- Au3Zn (space group Pm-3m): PBEsol unit cell volume (Z = 1) 65.04 Å³
- Sr3In2As4 (space group #12): SevenNet-l3i5 (machine-learned potential) unit cell volume 573.1 Å³, number of atoms in the cell 18
- ScRh3O6 (space group #146): r2SCAN unit cell volume (hexagonal axes, 30 atoms) 325.8 Å³
- RbGaAsH (space group #156): WC unit cell volume 90.13 Å³, number of formula units Z 1
- Ti2AuGa (space group #25): r2SCAN unit cell volume 65.76 Å³, number of formula units Z 1
- Cu2CrO5 (space group C2/c): r²SCAN+U unit cell volume 364.5 Å³, number of formula units Z 4
- CoPt (space group #221): SevenNet-l3i5 (machine-learned potential) unit cell volume 27.21 Å³, number of atoms in the cell 2
- Ga6As5Sb (space group P-4m2): r²SCAN+D3(BJ)-ATM unit cell volume (Z = 1) 281.2 Å³, volume per atom 23.44 Å³